Computed values

## aluminum niobium oxide (Al$_{3}$NbO$_{7}$) (Pnma)
DFT-HSE06 results
volume of the unit cell: 564.2 Å³
number of formula units Z: 4
volume per atom: 12.82 Å³

## lanthanum zinc platinum oxide (La$_{2}$ZnPtO$_{6}$) (R-3)
MACE-MPA-0 (machine-learned potential) results
unit cell volume (hexagonal axes, Z = 3): 388.1 Å³

## LiSmAu2P2 (P-3m1)
PET-OMat-S (machine-learned potential) results
unit cell volume: 114.0 Å³
number of atoms in the cell: 6

## cesium mercury chloride (CsHgCl$_{2}$) (I4/mmm)
r2SCAN+rVV10 results
volume of the unit cell: 515.0 Å³
number of atoms in the cell: 16

## GeSnS$_{4}$ (I-4)
PET-MAD-S 1.6 (machine-learned potential) results
cell volume: 315.8 Å³
number of formula units Z: 2

## TiTaWAl (P4mm)
HSE12s+SOC results
volume of the unit cell: 65.37 Å³
number of atoms in the cell: 4

## SrGeTeO$_{6}$ (P312)
DFT-HSE06 results
volume of the unit cell (9 atoms): 121.2 Å³
volume per atom: 13.47 Å³

## TaGeSi (Fdd2)
DFT-r2SCAN results
volume of the conventional unit cell (Z = 8): 370.7 Å³

## silver hafnium fluoride (Ag$_{6}$HfF$_{12}$) (R-3)
DFT-r2SCAN results
unit cell volume (hexagonal axes): 871.0 Å³
number of formula units Z: 3

## CuSc$_{2}$AsS$_{2}$ (R3m)
HSEsol results
cell volume V (hexagonal axes): 333.7 Å³
number of atoms in the cell: 18

## TiNbCSi (R3m)
DFT-PBE results
unit-cell volume (hexagonal axes): 164.8 Å³
number of formula units Z: 3

## W-Al compound WAl$_{8}$ (I4/mmm)
DFT-r2SCAN results
volume of the conventional unit cell (18 atoms): 281.2 Å³
volume per atom: 15.62 Å³

## LiGaO2 (P63/mmc)
DFT-r2SCAN results
unit cell volume: 85.79 Å³
number of atoms in the cell: 8
volume per atom: 10.72 Å³

## Mg-Hf-Ga compound Mg$_{2}$HfGa$_{5}$ (I4/mmm)
DFT-PBEsol results
cell volume V (16 atoms): 274.4 Å³

## Li3RbS2 (P-3m1)
r2SCAN+rVV10 results
conventional cell volume: 113.9 Å³
number of formula units Z: 1
volume per atom: 18.98 Å³

## TiNb5SnTe (Fmmm)
r2SCAN+rVV10 results
cell volume V (Z = 8): 1162 Å³